{"formula": "Mg₄N₈Ti₃V", "sg": "P6₃/mmc, No. 194", "xc": "r²SCAN", "conventional cell volume [Å³]": 307.8, "number of atoms in the cell": 32, "volume per atom [Å³]": 9.620}
{"formula": "SSeZr", "sg": "P3m1, No. 156", "xc": "r2SCAN+rVV10", "unit-cell volume (Z = 1) [Å³]": 72.75, "volume per atom [Å³]": 24.25}
{"formula": "As₄BIrSi₃", "sg": "P1, No. 1", "xc": "r²SCAN", "cell volume V [Å³]": 157.0, "number of formula units Z": 1}
{"formula": "Ag4Zn7Al4GeTe16", "sg": "P-4", "xc": "HSEsol", "unit cell volume [Å³]": 939.5, "number of atoms in the cell": 32}
{"formula": "4H-silicon carbide", "xc": "revPBE", "unit cell volume (Z = 4) [Å³]": 85.43, "volume per atom [Å³]": 10.68}
{"formula": "LiBaOH", "sg": "P4/nmm", "xc": "mBEEF", "unit cell volume [Å³]": 117.7, "number of atoms in the cell": 8}
{"formula": "zincblende scandium nitride", "xc": "PBEsol", "cell volume (Z = 4) [Å³]": 113.9}
{"formula": "BaSn2S3", "sg": "I4/mmm", "xc": "PET-OMAD-S (machine-learned potential)", "conventional cell volume [Å³]": 321.8, "number of atoms in the cell": 12}
{"formula": "Ag₂Se₃Si", "sg": "Cmc2₁, No. 36", "xc": "r²SCAN", "volume of the unit cell (Z = 4) [Å³]": 592.9}
{"formula": "Ni₃Ta₂", "sg": "P4/nmm, No. 129", "xc": "EAM (force field)", "remark": "doubtful: it relaxed to a cell whose proportions differ from the given one's by over 8%", "unit cell volume (Z = 2) [Å³]": 132.9}
{"formula": "Cd₃S₂Se", "sg": "C2/c, No. 15", "xc": "PBEsol", "cell volume V [Å³]": 492.6, "number of formula units Z": 4, "volume per atom [Å³]": 20.53}
{"formula": "Cs₄GdKS₄", "sg": "I4̄, No. 82", "xc": "PBE", "cell volume V (Z = 2) [Å³]": 797.0}
{"formula": "alpha-Sn", "sg": "Fd-3m", "xc": "PBEsol", "cell volume [Å³]": 278.3, "number of atoms in the cell": 8, "volume per atom [Å³]": 34.79}
{"formula": "D022 NbPd₃", "xc": "PET-OMAD-S (machine-learned potential)", "unit cell volume [Å³]": 119.8, "number of atoms in the cell": 8}
{"formula": "CsScPt3", "sg": "P-3m1", "xc": "r2SCAN+rVV10", "cell volume V [Å³]": 1433, "number of formula units Z": 8, "volume per atom [Å³]": 35.83}
{"formula": "CdHgSe₄Zn₂", "sg": "P3m1, No. 156", "xc": "PBEsol", "conventional cell volume (8 atoms) [Å³]": 202.6, "volume per atom [Å³]": 25.32}
{"formula": "Co₅TaV₂", "sg": "Cmmm, No. 65", "xc": "r²SCAN", "conventional cell volume [Å³]": 187.2, "number of formula units Z": 2}
{"formula": "C15 LaRu2", "sg": "Fd-3m", "xc": "PBE", "volume of the conventional unit cell [Å³]": 458.6, "number of formula units Z": 8}
{"formula": "lithium tetraselenophosphate (Li₃PSe₄)", "sg": "I4̄2m, No. 121", "xc": "PBEsol", "volume of the unit cell [Å³]": 359.6, "number of atoms in the cell": 16}
{"formula": "Au₁₂Bi₁₆La₁₁Sn", "sg": "P4̄, No. 81", "xc": "HSEsol", "volume of the conventional unit cell (40 atoms) [Å³]": 1074}
{"formula": "F₂₁Rb₅Zr₄", "sg": "P2₁, No. 4", "xc": "r²SCAN", "volume of the unit cell (60 atoms) [Å³]": 1000}
{"formula": "La4Au6CuAgAl8", "sg": "I-42m", "xc": "SevenNet-0 (machine-learned potential)", "unit cell volume (Z = 2) [Å³]": 831.9}
{"formula": "N₃RuTa₂", "sg": "P6̄2m, No. 189", "xc": "r2SCAN+SOC", "unit cell volume [Å³]": 66.13, "number of atoms in the cell": 6}
{"formula": "C₆N₆NiZn", "sg": "Fm3̄m, No. 225", "xc": "PBEsol", "volume of the unit cell (56 atoms) [Å³]": 1076}
{"formula": "O₄ScU", "sg": "C2/c, No. 15", "xc": "r²SCAN", "unit cell volume [Å³]": 283.7, "number of formula units Z": 4}
{"formula": "Hg3MnTe4", "sg": "P-43m", "xc": "r2SCAN+rVV10", "unit-cell volume (8 atoms) [Å³]": 270.0}
{"formula": "AgZnHgGaS2Se2", "sg": "Cm", "xc": "SevenNet-0 (machine-learned potential)", "volume of the conventional unit cell [Å³]": 394.3, "number of atoms in the cell": 16, "volume per atom [Å³]": 24.65}
{"formula": "GaIn2SbTe6", "sg": "Pm", "xc": "rVV10", "unit-cell volume (Z = 1) [Å³]": 318.1}
{"formula": "CaYS2", "sg": "P4/mmm", "xc": "vdW-DF3-opt2", "unit-cell volume (4 atoms) [Å³]": 85.35}
{"formula": "GeO₁₂Si₂Sn₃", "sg": "P1, No. 1", "xc": "MACE-MPA-0 (machine-learned potential)", "volume of the unit cell (18 atoms) [Å³]": 290.5}
{"formula": "NiPY", "sg": "P6₃/mmc, No. 194", "xc": "r²SCAN", "cell volume V (6 atoms) [Å³]": 100.9}
{"formula": "Mg₄SbSr", "sg": "Cmcm, No. 63", "xc": "PBEsol", "unit cell volume [Å³]": 621.8, "number of atoms in the cell": 24}